compound; symmetry; method; remark; result; experiment
orthorhombic Hg2 Ir1 Te36 Zn33; Pmm2; r²SCAN; -; "density 5.88 g/cm³; energy above competing phases 32 meV/atom; cohesive energy 2.43 eV/atom"; -
tetragonal Ba2 Cu1 Pt3 Sn4; P-4m2; r²SCAN; -; density 9.63 g/cm³; -
non-crystalline Se59Ge36In5; -; r2SCAN+rVV10; a learned potential made the glass; density 4.63 g/cm³; -
hexagonal Al1 La1 O3; P63/mmc; r²SCAN; -; "density 5.238 g/cm³; mean distance to the nearest neighbour 1.965 Å; lattice constant a 3.722 Å; lattice constant c 11.30 Å; mean distance from the Al site to its 5 nearest neighbours 1.993 Å"; Al1 La1 O3 (pseudocubic perovskite, R-3c): density 6.51 g/cm³ (single crystal, 298 K)